Computed values

| Formula | Symmetry | Case | Theory | Remark | Formation energy ΔE$_f$ with the Fermi level at the center of the bandgap [eV] |
|---|---|---|---|---|---|
| bixbyite In$_2$O$_3$ | Ia$\bar{3}$, #206 | point defect La$_{\mathrm{In}}$, position 24d, fractional coordinates 0.28, 0, 0.25, growth limit with the lowest E$_{form}$ for this defect | r²SCAN with HSE06 band edges | - | 1.07 |
| monoclinic Bi$_{10}$O$_{12}$(SeO$_4$)$_3$ | C2, #5 | point defect Sn$_{\mathrm{Bi}}$, Wyckoff 4c, x = 0.24, y = 0.5, z = 0.82, at equilibrium with the competing phases the host would decompose into | r²SCAN with HSE06 band edges | - | 1.54 |
| Ag2CdGeTe2Se2 | C2 | F on Se's site, in the growth that favours it most | r²SCAN+rVV10 with HSE06 band edges | - | 1.21 |
| Zn2TaN3 | Cmc21 | Ta vacancy, in equilibrium with the phases into which the crystal would decompose | r²SCAN with HSE06 band edges | further charges may be stable | 5.05 |